Computed values

## ordered Hf0.8Zr0.2Co in P4/mmm
DFT (r2SCAN) results
unit cell volume: 160.3 Å³
number of atoms in the cell: 10

## TlYZnS3 in Cmcm
DFT (r2SCAN) results
unit cell volume (Z = 4): 595.2 Å³
volume per atom: 24.80 Å³

## FeMnSi2 in P21
DFT (r2SCAN) results
unit cell volume (Z = 2): 90.80 Å³

## Cr2Mg3Si3O12 garnet
DFT (r2SCAN) results
unit cell volume (Z = 8): 1563 Å³

## PtSnHfTe6 in Cm
MACE-MPA-0 (machine-learned potential) results
unit cell volume (Z = 2): 561.5 Å³

## Li4OBr2 in I4/mmm
SevenNet-0 (machine-learned potential) results
unit cell volume (14 atoms): 218.0 Å³

## tausonite (TiSrO3)
hybrid DFT (HSE06) results
unit cell volume (5 atoms): 59.22 Å³

## Ga4N3As in P3m1
GFN1-xTB (tight binding) results
unit cell volume (Z = 1): 125.2 Å³
volume per atom: 15.65 Å³